Simulation summary

* CdBiAgF6 in P-6, hexagonal: r2SCAN meta-GGA average QTAIM charge of Ag 0.79 e, average QTAIM charge of Bi 2.26 e, average QTAIM charge of Cd 1.55 e, average QTAIM charge of F -0.77 e
* Cs2Te3 in Cmc2_1, orthorhombic, oxygen atom occupying a tellurium lattice site, Wyckoff position 8b at (0.25, 0.33, 0.85), most favourable chemical potential limit for the defect: r2SCAN+rVV10 with HSE06 band edges formation energy ΔE_f with the Fermi level at the center of the bandgap 1.14 eV
* W2TaSe2S4 in P3m1, trigonal: HSE06 hybrid DFT calculated band-gap energy 0.00 eV
* Ni2AuGa in P4/mmm: r2SCAN meta-GGA bare conduction-electron plasma energy E_p 2.50 eV, minimum unscreened plasma energy over polarizations 2.30 eV, energy of the lowest plasmon mode 14.52 eV, −ε′/ε″ (633 nm) 0.39, percentage of solar radiation absorbed by an opaque slab 37 %, T_vis of a 10 nm film 25 %
* In5Mg2 in P4/mbm, tetragonal: r2SCAN meta-GGA PDOS(E_F) of indium 5s orbitals per eV per atom of In 0.087, PDOS(E_F) of indium 5p orbitals per eV per atom of In 0.43
* Ag2Pd3Ba in P6/mmm, hexagonal: r2SCAN meta-GGA interband contribution to ε_2 at 3 eV 10, interband contribution to ε_2 at 5 eV 4.9
* Ga2Ni in I4/mmm, tetragonal: r2SCAN meta-GGA bulk modulus K 123 GPa
* CuGaCrO4 in P4122: HSE06 hybrid DFT max abs(m) in Cr atomic spheres 2.45 μ_B, max abs(m) in Cu atomic spheres 0.76 μ_B